Formula, Space group, Theory, Result
Sc2TeSe2, Immm, r²SCAN+rVV10, unit cell volume 265.5 Å³; number of atoms in the cell 10
PtTiGe2, Pmn2_1, PET-OMAD-S (machine-learned potential), unit cell volume (8 atoms) 129.9 Å³
TaSi2, Cmcm, MACE-MPA-0 (machine-learned potential), unit cell volume (12 atoms) 174.4 Å³
Ag2Au3Sb, Cmmm, DFT (r2SCAN), unit cell volume 224.5 Å³; number of atoms in the cell 12; volume per atom 18.71 Å³
MgCuAgSiSe4, I-4, SCAN0, unit cell volume 370.4 Å³; number of atoms in the cell 16
NbTa2ZrHfC5, Imm2, DFT (r2SCAN), unit cell volume (20 atoms) 234.9 Å³; volume per atom 11.75 Å³
Ir2Ti, Cmmm, DFT (r2SCAN), unit cell volume (12 atoms) 174.9 Å³
CrWSb4, I422, DFT (PBEsol), unit cell volume (Z = 2) 241.0 Å³; volume per atom 20.08 Å³
chalcopyrite AlCuS2, I-42d, vdW-DF-cx, unit cell volume (16 atoms) 292.5 Å³
wurtzite BeSe, -, DFT (LDA), unit cell volume (4 atoms) 65.91 Å³; volume per atom 16.48 Å³
In3AsSb2, P3m1, DFT (PBE), unit cell volume 208.0 Å³; number of formula units Z 1
NiLi2GeO4, Imma, r²SCAN+U, unit cell volume 276.5 Å³; number of formula units Z 4
GaInMg2Ba, I4mm, r²SCAN+D3(BJ)-ATM, unit cell volume (Z = 2) 273.7 Å³
HfGeSiO6, P2, DFT (PBE), unit cell volume (Z = 1) 165.2 Å³
Mn5VTa6, Cmmm, DFT (r2SCAN), unit cell volume 345.4 Å³; number of atoms in the cell 24; volume per atom 14.39 Å³
A15 Nb3Te, -, hybrid DFT (HSE06), unit cell volume 143.1 Å³; number of atoms in the cell 8
NaRbH2, P4/nmm, r²SCAN+rVV10, unit cell volume 160.9 Å³; number of formula units Z 2
ZnMg4O5, Immm, DFT (r2SCAN), unit cell volume 187.6 Å³; number of formula units Z 2; volume per atom 9.380 Å³
ferroelectric NaNO2, -, DFT (PBEsol), unit cell volume (Z = 2) 107.0 Å³
CdZnO2, I-42d, DFT (PBEsol), unit cell volume 219.7 Å³; number of atoms in the cell 16; volume per atom 13.73 Å³
SnAl2BaO6, P4/mmm, rigid-ion Morse (force field), unit cell volume 107.5 Å³; number of atoms in the cell 10
V2AgNaO4F4, P2/c, DFT (r2SCAN), unit cell volume 295.7 Å³; number of formula units Z 2; volume per atom 12.32 Å³
TaLi2AsO6, R-3, PET-OMat-S (machine-learned potential), unit cell volume (hexagonal axes) 296.6 Å³; number of atoms in the cell 30
Zn5CdSTe3Se2, Pm, PET-OMat-S (machine-learned potential), unit cell volume (Z = 1) 322.7 Å³
Rh5Mg2GeB2, P4/mbm, DFT (PBE), unit cell volume 258.8 Å³; number of formula units Z 2; volume per atom 12.94 Å³
body-centered cubic As, -, DFT (r2SCAN), unit cell volume (2 atoms) 37.39 Å³
HgPo, Fm-3m, DFT (r2SCAN), unit cell volume 244.4 Å³; number of formula units Z 4; volume per atom 30.55 Å³
Ni4YLa3, Cm, HSEsol, unit cell volume 339.4 Å³; number of atoms in the cell 16
BaMgF4, Cmc21, PET-MAD-S 1.6 (machine-learned potential), unit cell volume 345.8 Å³; number of atoms in the cell 24; volume per atom 14.41 Å³
CuAg2F6, P2_1/c, r²SCAN+U, unit cell volume (18 atoms) 246.8 Å³
In4Te3N, Pm-3m, MS-B86bl, unit cell volume (8 atoms) 212.5 Å³
Rb2SBr6, Fm-3m, r²SCAN+rVV10, unit cell volume 1101 Å³; number of formula units Z 4; volume per atom 30.58 Å³